TaN [I41md], (110) surface, 5.1 Å film by HISS+SOC => calculated band gap Eg 0.80 eV; vs expt.: bulk TaN (ε, hexagonal B35): band gap 0 eV (a metal, no gap)
B19 MoIr by DFT-PBEsol => calculated band gap Eg 0.00 eV; vs expt.: band gap 0 eV (a metal, no gap)
Sn2GeSi7 [Imm2] by MS2 => calculated band gap Eg 0.49 eV
Mg2Cr2O7, slab cut parallel to the (110) plane, thickness: approx. 15 Å, indexing: ordered cell, substitution: Se for outermost O by PBEsol+DMFT => calculated band gap Eg 0.00 eV